Within r²SCAN, AuIr₂Ba₆ (P-31m) is found to have a plasma frequency of 1.98 eV, a rms Fermi velocity of 3.41 ×10⁵ m/s, a resistivity times mean free path of 45.3 ×10⁻¹⁶ Ω m², a lowest plasma frequency of 1.75 eV, a highest plasma frequency of 2.38 eV and a resistivity times mean free path along best axis of 30.4 ×10⁻¹⁶ Ω m². Within r²SCAN, RuMgB (Cmcm) is found to have a plasma frequency of 4.78 eV, a rms Fermi velocity of 6.02 ×10⁵ m/s, a resistivity times mean free path of 13.5 ×10⁻¹⁶ Ω m², a lowest plasma frequency of 4.46 eV, a highest plasma frequency of 5.19 eV and a resistivity times mean free path along best axis of 11.6 ×10⁻¹⁶ Ω m². Within r2SCAN+rVV10, PaLaK₂Se₄ (P2/m) is found to have a plasma frequency of 0.87 eV, a rms Fermi velocity of 1.71 ×10⁵ m/s, a resistivity times mean free path of 122 ×10⁻¹⁶ Ω m², a lowest plasma frequency of 0.76 eV, a highest plasma frequency of 0.92 eV and a resistivity times mean free path along best axis of 103 ×10⁻¹⁶ Ω m². Ga₂NiCo (Cmcm) was studied in r²SCAN, where its plasma frequency equals 6.13 eV, its rms Fermi velocity equals 8.54 ×10⁵ m/s, its resistivity times mean free path equals 11.8 ×10⁻¹⁶ Ω m², its lowest plasma frequency equals 6.07 eV, its highest plasma frequency equals 6.20 eV and its resistivity times mean free path along best axis equals 11.5 ×10⁻¹⁶ Ω m².